{"compound": "hexagonal Y₂O₃", "space_group": "P3̄m1", "system": "holes", "method": "PBEsol on HSE06 bands", "transport effective mass along the a axis at room temperature [m₀]": 1.6, "conductivity effective mass along the c axis at room temperature [m₀]": 0.73}